DFT results

Formula  Space group  System  Theory  Remark  Result
Al<sub>3</sub>GaSnSb<sub>2</sub>Te  Cm, no. 8  -  PET-OMAD-S (machine-learned potential)  -  bulk modulus B<sub>0</sub> 46 GPa
Li₂Ba₂USe₅  C2/m  -  r2SCAN+rVV10  -  electron m* (∥ b) 2.7 m_e
Np<sub>2</sub>Tc<sub>3</sub>Ge<sub>4</sub>  P2<sub>1</sub>/c, no. 14  -  r²SCAN  -  Np-6d N(E<sub>F</sub>) per eV per Np atom 0.29; Np-5f N(E<sub>F</sub>) per eV per Np atom 0.70; Tc-4d N(E<sub>F</sub>) per eV per Tc atom 0.78; Ge-4s N(E<sub>F</sub>) per eV per Ge atom 0.013; Ge-4p N(E<sub>F</sub>) per eV per Ge atom 0.15
cubic diamond (carbon)  -  substitutional Be dopant complexed with a native C interstitial (Be<sub>C</sub>–C<sub>i</sub>)  HSE  shallow levels aren't counted  lowest stable charge state -2 e
Cu<sub>2</sub>MnSiS<sub>4</sub>  Pmn2<sub>1</sub>, no. 31  -  r2SCAN and PBEsol+U  -  high-frequency relative permittivity 7.40; ionic contribution to the dielectric constant 1.98; optical refractive index 2.72; birefringence 0.099; below-bandgap Fresnel reflectance 0.214; electronic polarizability volume 23.9 Å³ per formula unit
AgCu<sub>2</sub>F<sub>8</sub>  P2<sub>1</sub>/c, no. 14  -  r²SCAN  -  V<sub>zz</sub> at the Ag nucleus -19.3 ×10²¹ V/m²; quadrupole asymmetry parameter for silver 0.13; V<sub>zz</sub> at the Cu nucleus -23.2 ×10²¹ V/m²; quadrupole asymmetry parameter for copper 0.03; absolute value of the nuclear quadrupole coupling constant of copper 124 MHz; Cu NQR frequency ν<sub>NQR</sub> (highest line) 61.8 MHz
BaIn<sub>2</sub>Te<sub>4</sub>(100) slab  I422, no. 97  12.7 Å slab  HSE  -  calculated E<sub>g</sub> 2.04 eV
PbPdNpO<sub>6</sub>  P-31c, no. 163  -  r²SCAN  -  magnetization M 0.00 Bohr magnetons per atom
Ti<sub>4</sub>Sb<sub>2</sub>AsP  P-3m1, no. 164  -  r²SCAN  -  second-order elastic constant C<sub>11</sub> 182 GPa; second-order elastic constant C<sub>12</sub> 72.3 GPa; second-order elastic constant C<sub>13</sub> 88.0 GPa; second-order elastic constant C<sub>33</sub> 190 GPa; second-order elastic constant C<sub>44</sub> 112 GPa; second-order elastic constant C<sub>14</sub> -3.3 GPa
platinum disulphide (PtS<sub>2</sub>)  R-3m, no. 166  As dopant on a S site (AsS)  r2SCAN+rVV10 with HSE06 band edges  -  number of singly occupied orbitals in the +1 charge state 0.00; number of singly occupied orbitals in the 0 charge state 1; number of singly occupied orbitals in the -1 charge state 0.00
molybdic oxide (MoO<sub>3</sub>)  Cmcm, no. 63  -  r2SCAN+SOC  -  intrinsic S at 900 K -524 μV/K
Fe<sub>3</sub>Co<sub>2</sub>  P4/mmm, no. 123  -  HSE  -  density of states N(E) averaged over approximately E<sub>F</sub> ± 0.2 eV 0.195 states/eV per atom; spin polarisation in the vicinity of the Fermi level 6.59 %; maximum local spin moment 3.288 μB
Ba<sub>2</sub>MnB<sub>6</sub>O<sub>12</sub>  R-3, no. 148  -  r2SCAN+U  -  effective DOS N<sub>v</sub> (T = 300 K) 3.8e+20 cm^-3; splitting between the top valence band and the next same-spin band 0.04 eV; absolute energy difference between the majority- and minority-spin VBMs 1.74 eV
crystalline Ir<sub>3</sub>Re gate electrode on amorphous Al<sub>2</sub>O<sub>3</sub>, interfacial oxygen 7 nm⁻²  -  -  r2SCAN with HSE06 band edges  a learned potential made the glass; doubtful  p-type Schottky barrier height 2.275 eV
Y3RuZn3Ge2  P-62m  -  PET-MAD-S 1.6 (machine-learned potential)  -  heat of formation -0.68 eV/atom
BaCuSF  P4/nmm  Pm on Cu's site  r2SCAN with HSE06 band edges  further charges may be stable  number of unpaired spins in the +2 charge state (4f electrons not counted) 0.00; number of unpaired spins in the +1 charge state (4f electrons not counted) 1; number of unpaired spins in the 0 charge state (4f electrons not counted) 0.00; number of unpaired spins in the -2 charge state (4f electrons not counted) 0.00